Formula & Symmetry & System & Method & Remark & Result \\
\hline
Ca₂Ge & Pnma & point defect Geᵢ & r2SCAN with HSE06 band edges & - & E(+/0) - E_VBM 0.15 eV; E_CBM - E(+/0) 0.59 eV; E(0/-) - E_VBM 0.36 eV; E_CBM - E(0/-) 0.38 eV; E(-/2-) - E_VBM 0.53 eV; E_CBM - E(-/2-) 0.21 eV \\
Tl3BS3 & P21/m & Be on B's site & HSE & - & E(+/-) - E_VBM 0.26 eV; E_CBM - E(+/-) 1.50 eV \\
beta-Ga₂O₃ & C2/m & Cl_O-Fe_Ga complex & HSE & - & E(+/0) - E_VBM 3.04 eV; E_CBM - E(+/0) 1.14 eV \\
KPO₃ & P2₁/c & point defect Kᵢ & DD-RSH-CAM & further charges may be stable & E(+/0) - E_VBM 8.84 eV; E_CBM - E(+/0) 1.54 eV \\
BaZrN₂ & P4/nmm & point defect Nb_Zr & HSE & - & E(+/0) - E_VBM 2.07 eV; E_CBM - E(+/0) 0.00 eV \\
MgZrN₂ & I4₁/amd & point defect V_Mg & r2SCAN with HSE06 band edges & - & E(4+/2-) - E_VBM 0.47 eV; E_CBM - E(4+/2-) 1.13 eV \\
BiBO3 & P21/c & F on O's site, site 4e at 0.17 0.62 0.47 & r2SCAN with HSE06 band edges & further charges may be stable & E(+/-) - E_VBM 3.17 eV; E_CBM - E(+/-) 1.25 eV \\
KBiS₂ & R3̄m & point defect Kᵢ & r2SCAN+rVV10 with HSE06 band edges & - & E(+/0) - E_VBM 2.13 eV; E_CBM - E(+/0) 0.00 eV \\